Compound	Symmetry	Case	Theory	Magnetization M [μB/atom]
Al1 Fe2 Y1	Pmma	-	DFT-r2SCAN	1.05
Li3 Np1 Sb2 Se6	C2/m	-	DFT-r2SCAN	0.00
B14 Ca1 Co1	Imma	-	DFT-r2SCAN	0.00
K2Li2Ba4Ag4Po3Te9	Pmm2	-	DFT-r2SCAN	0.00
Cd1 Co2 Pt8 Zn1	I4/mmm	at a pressure of 15 GPa	DFT-PBEsol	0.43
Cu1 Mo3 Na4 O12	P-1	-	DFT-r2SCAN	0.00
Cu1 Pt1 Sr2	R3m	-	optB86b-vdW	0.00
Bi1 Cl6 Cs1 Fe1	C2	-	r2SCAN+U+rVV10	0.44
Na4InGa3Bi2Sb14	Pm	-	r2SCAN+rVV10	0.00
Co5PdS8	F-43m	-	DFT-r2SCAN	0.07
Ge4 S1 Se3	Pmn2_1	-	r2SCANh	0.00
Ag3 F6 I2 Os1	C2/m	-	DFT-r2SCAN	0.00
Ce1 Li3 Sb2	P-3m1	shear strain of +3.6% between the [11-20] and [1-100] directions	DFT-r2SCAN	0.17
K3Bi3USe8	R-3m	-	r2SCAN+rVV10	0.00
Cu2 Mg1 S3 Se1 Si1	Cm	-	r2SCAN+rVV10	0.00
As1 Er1 P1 Pd1	P4/nmm	-	MS1	0.64